Calculated properties

Sr39LaCu15HgO64 [P1, no. 1]
functional: r2SCAN+U
density ρ: 5.56 g/cm^3
formation energy with respect to competing phases: 50 meV per atom

TcMn2B [Cmcm, no. 63]
functional: r2SCAN
density ρ: 8.22 g/cm^3
cohesive energy per atom: 5.01 eV atom⁻¹
DOS at E_F: 0.301 per eV per atom

Nb10Sn7 [P-31m, no. 162]
functional: r2SCAN
density ρ: 8.759 g/cm^3
mean nearest-neighbour (NN) spacing: 2.794 Å
lattice parameter a: 8.267 Å
lattice parameter c: 5.638 Å
average Sn-site bond length (first coordination sphere): 3.017 Å

Mg3Al2Si3O12 [Ia-3d, no. 230]
functional: r2SCAN
density ρ: 3.57 g/cm^3
formation energy with respect to competing phases: 17 meV per atom
cohesive energy per atom: 6.13 eV atom⁻¹
observed: density = 3.58 g/cm³ (garnet (pyrope), pure synthetic)

SrYO2 [P21/m]
functional: r2SCAN
density ρ: 4.70 g/cm^3
formation energy with respect to competing phases: 69 meV per atom
cohesive energy per atom: 6.00 eV atom⁻¹
DOS at E_F: 0.08 per eV per atom

ScZr3N5 [Cm, no. 8]
functional: r2SCAN
density ρ: 5.46 g/cm^3
formation energy with respect to competing phases: 18 meV per atom
cohesive energy per atom: 6.87 eV atom⁻¹

CsSeS [P2_1/c, no. 14]
functional: r2SCAN+rVV10
density ρ: 3.94 g/cm^3
cohesive energy per atom: 3.02 eV atom⁻¹

ZrVO4 [P2/c, no. 13]
functional: r2SCAN
density ρ: 5.49 g/cm^3
formation energy with respect to competing phases: 16 meV per atom
cohesive energy per atom: 6.79 eV atom⁻¹

Sr3Ca3RhPd2 [P-62m]
functional: BEEF-vdW
density ρ: 4.31 g/cm^3
DOS at E_F: 0.42 per eV per atom

LiScSeTe [R3m, no. 160]
functional: PBEsol
density ρ: 3.784 g/cm^3
mean nearest-neighbour (NN) spacing: 2.630 Å
lattice parameter a: 4.438 Å
mean distance d_avg of the 4 nearest atoms from the Li site: 2.659 Å

Ba2Ir3PdSn4 [P-4m2, no. 115]
functional: r2SCAN
density ρ: 10.1 g/cm^3

Th2CoC2 [I4/mmm, no. 139]
functional: r2SCAN
density ρ: 10.31 g/cm^3
formation energy with respect to competing phases: -33 meV per atom
cohesive energy per atom: 6.74 eV atom⁻¹
DOS at E_F: 0.38 per eV per atom

Zr4IrGa [P4/mcc, no. 124]
functional: r2SCAN
density ρ: 8.46 g/cm^3

Zn3FeO4 [Cm, no. 8]
functional: r2SCAN+U
density ρ: 5.48 g/cm^3
formation energy with respect to competing phases: 26 meV per atom

Ag2HgSnTe2S2 [C2, no. 5]
functional: r2SCAN+rVV10
density ρ: 6.29 g/cm^3
formation energy with respect to competing phases: 60 meV per atom
cohesive energy per atom: 2.92 eV atom⁻¹

Y4BiTe3 [I4/mmm, no. 139]
functional: r2SCAN+rVV10
density ρ: 6.68 g/cm^3
formation energy with respect to competing phases: 18 meV per atom
cohesive energy per atom: 4.89 eV atom⁻¹
DOS at E_F: 0.51 per eV per atom

Ba2CuMo2F14 [C2/c, no. 15]
functional: r2SCAN+U
density ρ: 4.58 g/cm^3

Y2PtGe [Pmn2_1, no. 31]
functional: r2SCAN
density ρ: 8.13 g/cm^3
formation energy with respect to competing phases: 13 meV per atom
cohesive energy per atom: 5.64 eV atom⁻¹
DOS at E_F: 0.11 per eV per atom

Bi2GaSnTe6 [P-1]
functional: r2SCAN+rVV10
density ρ: 6.74 g/cm^3
formation energy with respect to competing phases: 32 meV per atom
cohesive energy per atom: 2.92 eV atom⁻¹
DOS at E_F: 0.03 per eV per atom

Pr2NCl [P6_3/mmc, no. 194]
functional: vdW-DF3-opt2
density ρ: 6.65 g/cm^3
formation energy with respect to competing phases: -56 meV per atom
DOS at E_F: 0.23 per eV per atom

Zr3MoN5 [P-4, no. 81]
functional: r2SCAN
density ρ: 6.43 g/cm^3
formation energy with respect to competing phases: 60 meV per atom
cohesive energy per atom: 6.66 eV atom⁻¹

V12Ni [R-3m]
functional: revTPSS
density ρ: 6.48 g/cm^3
DOS at E_F: 0.84 per eV per atom

Zr2TiN4 [Fd-3m, no. 227]
functional: r2SCAN
density ρ: 5.32 g/cm^3
formation energy with respect to competing phases: 147 meV per atom
cohesive energy per atom: 6.66 eV atom⁻¹

NiAu3 [I4/mmm]
functional: r2SCAN
density ρ: 17.08 g/cm^3
mean nearest-neighbour (NN) spacing: 2.809 Å
lattice parameter a: 4.004 Å
lattice parameter c: 7.880 Å
minimum nearest-neighbour distance for Au: 2.809 Å

La3PdNi2 [P4/mmm, no. 123]
functional: r2SCAN
density ρ: 7.739 g/cm^3
mean nearest-neighbour (NN) spacing: 3.079 Å
lattice parameter a: 3.568 Å
lattice parameter c: 10.79 Å
average La-site bond length (first coordination sphere): 3.265 Å

gallium-antimony-tellurium-selenium glass (11 at.% Ga, 55 at.% Sb, 16 at.% Te and 18 at.% Se)
functional: r2SCAN+rVV10
remark: a learned potential made the glass
density ρ: 5.77 g/cm^3

Fe2Co [P4/mmm, no. 123]
functional: r2SCAN
density ρ: 8.23 g/cm^3
formation energy with respect to competing phases: 1 meV per atom
cohesive energy per atom: 4.85 eV atom⁻¹
DOS at E_F: 0.38 per eV per atom

Ba4CoTa3O12 [Im-3m]
functional: r2SCAN
density ρ: 8.12 g/cm^3
cohesive energy per atom: 6.61 eV atom⁻¹

SrCa(O2)2 [C2, no. 5]
functional: r2SCAN+rVV10
density ρ: 3.89 g/cm^3
formation energy with respect to competing phases: 21 meV per atom
cohesive energy per atom: 4.75 eV atom⁻¹

InAlTe3 [Cc, no. 9]
functional: r2SCAN+rVV10
density ρ: 5.13 g/cm^3
formation energy with respect to competing phases: -1 meV per atom
cohesive energy per atom: 3.25 eV atom⁻¹

SrCa24Mg7O32 [Fmmm, no. 69]
functional: r2SCAN0
density ρ: 3.51 g/cm^3
formation energy with respect to competing phases: 89 meV per atom

BaCaNi [P21/m]
functional: r2SCAN+rVV10
density ρ: 3.79 g/cm^3
formation energy with respect to competing phases: 67 meV per atom
cohesive energy per atom: 3.11 eV atom⁻¹
DOS at E_F: 0.57 per eV per atom